Calculated properties

TiGeSi in P4/mmm by DFT (r2SCAN) → volume of the conventional unit cell 90.58 Å³, number of formula units Z 2
Ga3In4N6As in R3m by DFT (PBEsol) → volume of the conventional unit cell (hexagonal axes) 636.2 Å³, number of formula units Z 3
ZnCaB2 in R3m by DFT (r2SCAN) → volume of the conventional unit cell (hexagonal axes) 161.3 Å³, number of atoms in the cell 12
RuRhAl2 in Pm by DFT (PBE) → volume of the conventional unit cell (Z = 3) 161.9 Å³